WPt [No. 51]; r²SCAN; principal EFG component V_zz at the W site -14.1 ×10²¹ V/m²; W quadrupolar asymmetry parameter η_Q 0.03
Bi4V2O11 [No. 8], hole transport; HSE06+SOC; Seebeck coefficient S at T = 900 K and doping concentration 1e+18 cm⁻³ 778 μV/K; Seebeck coefficient S at T = 900 K and doping concentration 1e+19 cm⁻³ 580 μV/K; Seebeck coefficient S at T = 900 K and doping concentration 1e+20 cm⁻³ 382 μV/K; Seebeck coefficient S at T = 900 K and doping concentration 1e+21 cm⁻³ 186 μV/K
Ba4CuAu2 [C2/m]; r²SCAN; average distance between Au and its 6 nearest neighbours 3.185 Å; average distance between Cu and its 6 nearest neighbours 3.130 Å
Zr3Ru4In [No. 166]; r²SCAN; abs. cross section per particle volume (small sphere in water, 400–700 nm) 8.4 μm²/μm³; abs. cross section per particle volume (small sphere in water, 700–1350 nm) 4.2 μm²/μm³
In4Sn4Bi3 [No. 2]; r2SCAN+rVV10; partial DOS of In 5s states at E_F per eV and In atom 0.095; partial DOS of In 5p states at E_F per eV and In atom 0.33; partial DOS of Sn 5s states at E_F per eV and Sn atom 0.080; partial DOS of Sn 5p states at E_F per eV and Sn atom 0.43; partial DOS of Bi 6s states at E_F per eV and Bi atom 0.051; partial DOS of Bi 6p states at E_F per eV and Bi atom 0.39
Mg3MnTe4 [No. 31]; r2SCAN+rVV10 and HSE06; total (electronic + ionic) dielectric constant 7
ZrMo2O8 [No. 12], O 1s photoelectron line, reference: IrO2, in space group 136; r²SCAN; electron binding energy with the valence band edge E_v taken as zero 527.96 eV; core-level ΔE_b -2.04 eV; initial-state CLS -3.34 eV; core-level shift due to final-state effects 1.30 eV
Cu2HgSnS4 [I-42m], holes; r2SCAN+SOC (remark: The undoped crystal's own electrons and holes change the coefficient by 10 μV/K or more up to 10¹⁹ per cm³ at 300 K, up to 10²⁰ at 600 K and up to 10²⁰ at 900 K, and the second set's often at heavier doping and lower temperature too. Those values, of which some even have their sign reversed, hang on the gap, and on giving electrons and holes the same relaxation time. r2SCAN usually makes a gap too narrow. HSE06 gives these bands a gap of 0.70 eV); Seebeck coefficient S at T = 600 K and doping concentration 1e+18 cm⁻³ -46 μV/K; Seebeck coefficient S at T = 600 K and doping concentration 1e+19 cm⁻³ 13 μV/K; Seebeck coefficient S at T = 600 K and doping concentration 1e+20 cm⁻³ 236 μV/K; Seebeck coefficient S at T = 600 K and doping concentration 1e+21 cm⁻³ 126 μV/K